[r²SCAN] orthorhombic intermetallic Ti5MnCo6 in Cmmm, orthorhombic: formation energy from the elements = -0.40 eV/atom
[r²SCAN] monoclinic Cu3AgP8 (copper silver phosphide) in Pc, monoclinic: formation energy from the elements = -0.12 eV/atom
[r²SCAN] CaCuP2 in Fmm2: formation energy from the elements = -0.69 eV/atom
[r²SCAN+rVV10] YPtTiTe5 in C2/m: formation energy from the elements = -0.92 eV/atom
[r²SCAN+rVV10] tetragonal intermetallic Ni2CuIn in P4/mmm, tetragonal: formation energy from the elements = -0.07 eV/atom
[HSE] monoclinic HfSi2O6 in C2/c, monoclinic: formation energy from the elements = -3.14 eV/atom
[SCAN+rVV10] hexagonal NbO2 (niobium dioxide) in P6_3/mmc, hexagonal: formation energy from the elements = -2.51 eV/atom [experimental value: NbO2 (I41/a): formation enthalpy -2.751 eV/atom (298 K)]
[r²SCAN] tetragonal intermetallic La3MgCu2 in P4/mmm, tetragonal: formation energy from the elements = -0.11 eV/atom
[GGA-PBEsol] rhombohedral V2S3 (vanadium(III) sulfide) in R-3c, rhombohedral: formation energy from the elements = -1.04 eV/atom
[r²SCAN+rVV10] rhombohedral Ba2SI2 in R-3m, rhombohedral: formation energy from the elements = -2.14 eV/atom
[rVV10] orthorhombic C2H10N2Se5 in P2_12_12, orthorhombic: formation energy from the elements = -0.03 eV/atom
[r²SCAN+U] Sr3NiIrO6 in R-3c: formation energy from the elements = -2.23 eV/atom
[r²SCAN] BaAl2S4 in Cccm: formation energy from the elements = -1.76 eV/atom
[r²SCAN+rVV10] BaNi in R-3m: formation energy from the elements = 0.04 eV/atom
[LAK] L21 Rh2CuSn: formation energy from the elements = -0.33 eV/atom
[r²SCAN] monoclinic CuMnS2 (copper manganese sulfide) in Cm, monoclinic: formation energy from the elements = -0.62 eV/atom
[r²SCAN] tetragonal intermetallic ZrInAl in I4_1/amd, tetragonal: formation energy from the elements = -0.47 eV/atom
[r²SCAN+rVV10] monoclinic Sr3Ac2UP6 (strontium actinium uranium phosphide) in C2/m, monoclinic: formation energy from the elements = -1.40 eV/atom
[GGA-PBEsol] trigonal Ba2CaSe3 (barium calcium selenide) in P-3m1, trigonal: formation energy from the elements = -2.03 eV/atom
[r²SCAN+U] orthorhombic MoO(OH) in Pmn2_1, orthorhombic: formation energy from the elements = -1.66 eV/atom
[r²SCAN] Pd4Pt2Ag in R-3m: formation energy from the elements = -0.03 eV/atom
[r²SCAN] rhombohedral BaCa6V4O17 (barium calcium vanadium oxide) in R-3m, rhombohedral: formation energy from the elements = -3.13 eV/atom
[DFT-LDA] rhombohedral Hf2CSn in R3m, rhombohedral: formation energy from the elements = -0.86 eV/atom
[r²SCAN] Cu2HgGeSe3Te in Amm2: formation energy from the elements = -0.25 eV/atom